Computed values

ordered Mg0.5Cd0.5Se (space group Amm2, orthorhombic); r²SCAN; effective mass of electrons 0.19 m₀
C9H8N2S5 (space group P-1, triclinic); r2SCAN+rVV10; effective mass of electrons 6.90 m₀
K2LiP (space group R3m, rhombohedral); HSE06 (remark: doubtful: it relaxed to a cell whose proportions differ from the given one's by over 8%); effective mass of electrons 0.19 m₀
Sc2TlO4F (space group C2/m, monoclinic); mTASK; effective mass of electrons 0.39 m₀
COS (space group R3m); r2SCAN+rVV10; effective mass of electrons 2.50 m₀
Tl4MnHfF12 (space group R-3m, rhombohedral), under 6 GPa; GGA-PBEsol (remark: doubtful); effective mass of electrons 7.22 m₀
Tl2U3TaO12 (space group P-1, triclinic); r2SCAN+U; effective mass of electrons 36.00 m₀
CuPS3 (space group C2/m); r²SCAN; effective mass of electrons 0.95 m₀
RbTl2MgF5 (space group Immm, orthorhombic); r²SCAN; effective mass of electrons 0.68 m₀
MgV5O12 (space group P1); r2SCAN+U; effective mass of electrons 3.60 m₀
In2VBr4 (space group Pbam, orthorhombic); r2SCAN+U+rVV10; effective mass of electrons 0.44 m₀
Ag3SbBr2Cl6 (space group C2/m); r2SCAN+rVV10; effective mass of electrons 2.00 m₀
GeS (space group P42/mnm, tetragonal); r²SCAN; effective mass of electrons 0.32 m₀
MgTaV2O6 (space group P1, triclinic); r2SCAN+U; effective mass of electrons 21.00 m₀
BaLa2Fe2O7 (space group I4/mmm); r2SCAN+U; effective mass of electrons 18.00 m₀
FrLaMnSe3 (space group Cmcm, orthorhombic); r2SCAN+rVV10; effective mass of electrons 2.70 m₀
NiGeF6 (space group R-3, rhombohedral); LDA; effective mass of electrons 4.24 m₀
TiMoNbO6 (space group P-31c, trigonal); r²SCAN (remark: not the ground state); effective mass of electrons 0.70 m₀